Compound & Symmetry & Method & Result \\
\hline
Bi1 O19 Ta7 & P6̄c2 & r²SCAN & largest longitudinal piezoelectric stress constant 0.62 C m⁻²; magnitude of the hydrostatic piezoelectric coefficient d_h 0.0 pC/N; largest electromechanical coupling k_t² 0.4 % \\
Ag2 Mg1 Se4 Sn1 & I4̄2m & r2SCAN+rVV10 and r2SCAN & largest longitudinal piezoelectric stress constant 0.27 C m⁻²; piezoelectric coefficient d_33 maximized over crystal orientation 8.3 pC/N; maximum piezoelectric strain constant in shear 15.8 pC/N; magnitude of the hydrostatic piezoelectric coefficient d_h 0.0 pC/N; maximum longitudinal g coefficient 90.8 mV m/N; largest electromechanical coupling k_t² 1.1 % \\
ordered YAgSe₀.₅S₁.₅ & Cm & r²SCAN & largest longitudinal piezoelectric stress constant 0.18 C m⁻²; piezoelectric coefficient d_33 maximized over crystal orientation 1.8 pC/N; maximum piezoelectric strain constant in shear 7.1 pC/N; magnitude of the hydrostatic piezoelectric coefficient d_h 0.5 pC/N; maximum longitudinal g coefficient 11.8 mV m/N; largest electromechanical coupling k_t² 0.2 % \\
B3 Bi1 Ni1 O7 & Aem2 & r2SCAN+U and HSE06 & largest longitudinal piezoelectric stress constant 1.60 C m⁻²; piezoelectric coefficient d_33 maximized over crystal orientation 5.0 pC/N; maximum piezoelectric strain constant in shear 8.2 pC/N; magnitude of the hydrostatic piezoelectric coefficient d_h 7.5 pC/N; maximum longitudinal g coefficient 41.1 mV m/N; largest electromechanical coupling k_t² 7.1 % \\
Al2 As1 Cu1 Se2 & I4̄m2 & r²SCAN & largest longitudinal piezoelectric stress constant 0.01 C m⁻²; piezoelectric coefficient d_33 maximized over crystal orientation 0.2 pC/N; maximum piezoelectric strain constant in shear 0.3 pC/N; magnitude of the hydrostatic piezoelectric coefficient d_h 0.0 pC/N; maximum longitudinal g coefficient 1.8 mV m/N; largest electromechanical coupling k_t² 0.0 % \\
P2 S6 Ti1 & R3 & r2SCAN+rVV10 and r2SCAN & largest longitudinal piezoelectric stress constant 0.05 C m⁻²; piezoelectric coefficient d_33 maximized over crystal orientation 2.4 pC/N; maximum piezoelectric strain constant in shear 6.2 pC/N; magnitude of the hydrostatic piezoelectric coefficient d_h 0.4 pC/N; maximum longitudinal g coefficient 24.4 mV m/N; largest electromechanical coupling k_t² 0.1 % \\
F1 Gd4 Na5 O16 Si4 & I4̄ & r2SCAN and HSE06 & largest longitudinal piezoelectric stress constant 0.16 C m⁻²; piezoelectric coefficient d_33 maximized over crystal orientation 1.8 pC/N; maximum piezoelectric strain constant in shear 7.1 pC/N; magnitude of the hydrostatic piezoelectric coefficient d_h 0.0 pC/N; maximum longitudinal g coefficient 17.3 mV m/N; largest electromechanical coupling k_t² 0.1 % \\
PbVO3 & P4mm & r2SCAN+U and HSE06 & largest longitudinal piezoelectric stress constant 1.74 C m⁻²; piezoelectric coefficient d_33 maximized over crystal orientation 38.9 pC/N; maximum piezoelectric strain constant in shear 28.8 pC/N; magnitude of the hydrostatic piezoelectric coefficient d_h 35.6 pC/N; maximum longitudinal g coefficient 248 mV m/N; largest electromechanical coupling k_t² 38.3 % \\
Cu2 Mo1 Se4 & I4̄2m & r2SCAN+rVV10 and r2SCAN & largest longitudinal piezoelectric stress constant 0.04 C m⁻²; piezoelectric coefficient d_33 maximized over crystal orientation 1.9 pC/N; maximum piezoelectric strain constant in shear 5.8 pC/N; magnitude of the hydrostatic piezoelectric coefficient d_h 0.0 pC/N; maximum longitudinal g coefficient 25.2 mV m/N; largest electromechanical coupling k_t² 0.0 % \\
CdGeP₂ chalcopyrite & - & r²SCAN & largest longitudinal piezoelectric stress constant 0.07 C m⁻²; piezoelectric coefficient d_33 maximized over crystal orientation 0.7 pC/N; maximum piezoelectric strain constant in shear 2.4 pC/N; magnitude of the hydrostatic piezoelectric coefficient d_h 0.0 pC/N; maximum longitudinal g coefficient 5.9 mV m/N; largest electromechanical coupling k_t² 0.0 % \\
Lu3TaO7 & C2221 & r²SCAN & largest longitudinal piezoelectric stress constant 0.17 C m⁻²; piezoelectric coefficient d_33 maximized over crystal orientation 1.1 pC/N; maximum piezoelectric strain constant in shear 4.8 pC/N; magnitude of the hydrostatic piezoelectric coefficient d_h 0.0 pC/N; maximum longitudinal g coefficient 5.4 mV m/N; largest electromechanical coupling k_t² 0.0 % \\
Ba2ZnTe2F2 & P-4m2 & r2SCAN+rVV10 and r2SCAN & largest longitudinal piezoelectric stress constant 0.01 C m⁻²; piezoelectric coefficient d_33 maximized over crystal orientation 0.1 pC/N; maximum piezoelectric strain constant in shear 2.0 pC/N; magnitude of the hydrostatic piezoelectric coefficient d_h 0.0 pC/N; maximum longitudinal g coefficient 1.2 mV m/N; largest electromechanical coupling k_t² 0.0 % \\
O3 Sb1 Sc1 & R3m & r²SCAN & largest longitudinal piezoelectric stress constant 1.58 C m⁻²; piezoelectric coefficient d_33 maximized over crystal orientation 25.1 pC/N; maximum piezoelectric strain constant in shear 50.8 pC/N; magnitude of the hydrostatic piezoelectric coefficient d_h 9.4 pC/N; maximum longitudinal g coefficient 174 mV m/N; largest electromechanical coupling k_t² 17.0 % \\